Calculated properties

- PrB2C2 (#140): GGA-PBEsol rise of pressure for each kelvin at fixed volume and 300 K by PBEsol 2.59 MPa/K, absolute value of the mean linear thermal expansion at 300 K by PBEsol 5.6 10⁻⁶/K
- Ti2AlB2 (#187): GGA-PBEsol rise of pressure for each kelvin at fixed volume and 300 K by PBEsol 3.04 MPa/K
- LaC8 (#191): GGA-PBEsol rise of pressure for each kelvin at fixed volume and 300 K by PBEsol 0.94 MPa/K
- cubic perovskite KMgF3: GGA-PBEsol rise of pressure for each kelvin at fixed volume and 300 K by PBEsol 4.19 MPa/K
- NdRu2Si2 (#139): GGA-PBEsol rise of pressure for each kelvin at fixed volume and 300 K by PBEsol 3.01 MPa/K, absolute value of the mean linear thermal expansion at 300 K by PBEsol 6.9 10⁻⁶/K